Calculated properties

When the Mg-Rh compound Mg5Rh2 [Ibam] is calculated with r2SCAN, the Drude plasma energy ħΩ_p is 4.90 eV, the rms Fermi velocity ⟨v_F²⟩^(1/2) is 6.68 ×10⁵ m/s, the bulk resistivity × electron mean free path is 14.6 ×10⁻¹⁶ Ω m², the ω_p,min is 4.58 eV, the largest intraband plasma frequency is 5.25 eV and the ρλ along the most favorable axis is 13.3 ×10⁻¹⁶ Ω m².
When YbPtZn [Pnma] is calculated with r2SCAN, the Drude plasma energy ħΩ_p is 3.42 eV, the rms Fermi velocity ⟨v_F²⟩^(1/2) is 3.65 ×10⁵ m/s, the bulk resistivity × electron mean free path is 16.4 ×10⁻¹⁶ Ω m², the ω_p,min is 3.02 eV, the largest intraband plasma frequency is 3.77 eV and the ρλ along the most favorable axis is 13.4 ×10⁻¹⁶ Ω m².
When the Zr-Cu-Ag compound ZrCu4Ag [F-43m] is calculated with r2SCAN, the Drude plasma energy ħΩ_p is 4.11 eV, the rms Fermi velocity ⟨v_F²⟩^(1/2) is 3.79 ×10⁵ m/s and the bulk resistivity × electron mean free path is 11.6 ×10⁻¹⁶ Ω m².
When Ac2Pt3GaSi4 [P-4m2] is calculated with r2SCAN, the Drude plasma energy ħΩ_p is 4.38 eV, the rms Fermi velocity ⟨v_F²⟩^(1/2) is 6.58 ×10⁵ m/s, the bulk resistivity × electron mean free path is 17.7 ×10⁻¹⁶ Ω m², the ω_p,min is 2.14 eV, the largest intraband plasma frequency is 5.15 eV and the ρλ along the most favorable axis is 13.0 ×10⁻¹⁶ Ω m².
We ran r2SCAN on Ru3RhAl4 [I4/mmm] and found that its Drude plasma energy ħΩ_p is 6.38 eV, its rms Fermi velocity ⟨v_F²⟩^(1/2) is 6.19 ×10⁵ m/s, its bulk resistivity × electron mean free path is 8.41 ×10⁻¹⁶ Ω m², its ω_p,min is 5.92 eV, its largest intraband plasma frequency is 6.60 eV and its ρλ along the most favorable axis is 7.88 ×10⁻¹⁶ Ω m².
We ran r2SCAN on the rhodium gold boride Rh8AuB5 [C2/m] and found that its Drude plasma energy ħΩ_p is 4.56 eV, its rms Fermi velocity ⟨v_F²⟩^(1/2) is 4.70 ×10⁵ m/s, its bulk resistivity × electron mean free path is 11.9 ×10⁻¹⁶ Ω m², its ω_p,min is 3.87 eV, its largest intraband plasma frequency is 5.26 eV and its ρλ along the most favorable axis is 9.51 ×10⁻¹⁶ Ω m².
We ran r2SCAN on the La-Ir-Ga compound La3Ir3Ga8 [Immm] and found that its Drude plasma energy ħΩ_p is 2.85 eV, its rms Fermi velocity ⟨v_F²⟩^(1/2) is 3.28 ×10⁵ m/s, its bulk resistivity × electron mean free path is 22.3 ×10⁻¹⁶ Ω m², its ω_p,min is 1.99 eV, its largest intraband plasma frequency is 3.38 eV and its ρλ along the most favorable axis is 17.6 ×10⁻¹⁶ Ω m².
When PdSnSe4 [P2/m] is calculated with r²SCAN+rVV10, the Drude plasma energy ħΩ_p is 1.11 eV, the rms Fermi velocity ⟨v_F²⟩^(1/2) is 3.27 ×10⁵ m/s, the bulk resistivity × electron mean free path is 140 ×10⁻¹⁶ Ω m², the ω_p,min is 0.76 eV, the largest intraband plasma frequency is 1.42 eV and the ρλ along the most favorable axis is 89.7 ×10⁻¹⁶ Ω m².
When the Sc-Nb-Pt compound ScNbPt6 [P4/mmm] is calculated with r2SCAN, the Drude plasma energy ħΩ_p is 2.05 eV, the rms Fermi velocity ⟨v_F²⟩^(1/2) is 4.02 ×10⁵ m/s, the bulk resistivity × electron mean free path is 58.7 ×10⁻¹⁶ Ω m², the ω_p,min is 1.91 eV, the largest intraband plasma frequency is 2.12 eV and the ρλ along the most favorable axis is 54.9 ×10⁻¹⁶ Ω m².
We ran r2SCAN on the V-Ni-Ga compound V12NiGa3 [Pmmm] and found that its Drude plasma energy ħΩ_p is 1.97 eV, its rms Fermi velocity ⟨v_F²⟩^(1/2) is 1.34 ×10⁵ m/s, its ω_p,min is 1.79 eV and its largest intraband plasma frequency is 2.10 eV.
When the scandium zinc silicide ScZn11Si [C2/m] is calculated with r2SCAN, the Drude plasma energy ħΩ_p is 4.91 eV, the rms Fermi velocity ⟨v_F²⟩^(1/2) is 7.70 ×10⁵ m/s, the bulk resistivity × electron mean free path is 17.3 ×10⁻¹⁶ Ω m², the ω_p,min is 4.34 eV, the largest intraband plasma frequency is 5.69 eV and the ρλ along the most favorable axis is 13.6 ×10⁻¹⁶ Ω m².
When the Sc-Cd compound ScCd3 [P63/mmc] is calculated with r2SCAN, the Drude plasma energy ħΩ_p is 4.50 eV, the rms Fermi velocity ⟨v_F²⟩^(1/2) is 5.46 ×10⁵ m/s, the bulk resistivity × electron mean free path is 14.4 ×10⁻¹⁶ Ω m², the ω_p,min is 4.47 eV, the largest intraband plasma frequency is 4.56 eV and the ρλ along the most favorable axis is 13.0 ×10⁻¹⁶ Ω m².
When the zirconium gallium germanide Zr4GaGe [I422] is calculated with r2SCAN, the Drude plasma energy ħΩ_p is 3.69 eV, the rms Fermi velocity ⟨v_F²⟩^(1/2) is 3.77 ×10⁵ m/s, the bulk resistivity × electron mean free path is 14.3 ×10⁻¹⁶ Ω m², the ω_p,min is 3.33 eV, the largest intraband plasma frequency is 4.33 eV and the ρλ along the most favorable axis is 11.5 ×10⁻¹⁶ Ω m².
We ran r2SCAN on the Ca-Ag-Ga compound CaAgGa [Pnma] and found that its Drude plasma energy ħΩ_p is 4.03 eV, its rms Fermi velocity ⟨v_F²⟩^(1/2) is 5.46 ×10⁵ m/s, its bulk resistivity × electron mean free path is 18.2 ×10⁻¹⁶ Ω m², its ω_p,min is 3.35 eV, its largest intraband plasma frequency is 4.33 eV and its ρλ along the most favorable axis is 15.3 ×10⁻¹⁶ Ω m².
We ran r2SCAN on the Ni-Rh-Pt compound NiRhPt [Cm] and found that its Drude plasma energy ħΩ_p is 5.27 eV, its rms Fermi velocity ⟨v_F²⟩^(1/2) is 3.55 ×10⁵ m/s, its bulk resistivity × electron mean free path is 7.15 ×10⁻¹⁶ Ω m², its ω_p,min is 4.45 eV, its largest intraband plasma frequency is 5.79 eV and its ρλ along the most favorable axis is 6.19 ×10⁻¹⁶ Ω m².
When K4Pu3ZrS8 [R-3m] is calculated with r²SCAN+rVV10, the Drude plasma energy ħΩ_p is 0.76 eV, the rms Fermi velocity ⟨v_F²⟩^(1/2) is 1.02 ×10⁵ m/s, the bulk resistivity × electron mean free path is 113 ×10⁻¹⁶ Ω m², the ω_p,min is 0.48 eV, the largest intraband plasma frequency is 0.87 eV and the ρλ along the most favorable axis is 86.0 ×10⁻¹⁶ Ω m².